Computed values

| crystal | symmetry | method | remark | result |
|---|---|---|---|---|
| Sr3AsBi | Pmmn | SevenNet-0 (machine-learned potential) | - | Hill-averaged shear modulus GH 11.61 GPa; Young's modulus (Voigt–Reuss–Hill average) 30.63 GPa; Poisson's ratio (Voigt–Reuss–Hill average) 0.319; longitudinal sound velocity vl (polycrystalline) 2.996 km s⁻¹; transverse sound velocity vt of the polycrystalline aggregate 1.545 km s⁻¹; Debye temperature (elastic) 154.1 K |
| Ba4PI2Br3 | Cm, no. 8 | PET-OMat-S (machine-learned potential) | - | Hill-averaged shear modulus GH 6.92 GPa; Young's modulus (Voigt–Reuss–Hill average) 17.41 GPa; frequency of the highest optical mode at Γ in the computed cell 192.2 1/cm; Poisson's ratio (Voigt–Reuss–Hill average) 0.258; longitudinal sound velocity vl (polycrystalline) 2.327 km s⁻¹; transverse sound velocity vt of the polycrystalline aggregate 1.330 km s⁻¹ |
| SrAg2S2 | I4/mmm, no. 139 | GGA-PBEsol | doubtful: it relaxed to a cell whose proportions differ from the given one's by over 8% | Hill-averaged shear modulus GH 18.90 GPa; Young's modulus (Voigt–Reuss–Hill average) 51.96 GPa; Poisson's ratio (Voigt–Reuss–Hill average) 0.375 |
| Pb2SnTiO6 | Fm-3m | MACE-MPA-0+D3(BJ) (machine-learned potential) | - | Hill-averaged shear modulus GH 33.94 GPa; Young's modulus (Voigt–Reuss–Hill average) 95.45 GPa; C11 284.2 GPa; C12 112.1 GPa; C44 16.07 GPa; Poisson's ratio (Voigt–Reuss–Hill average) 0.406 |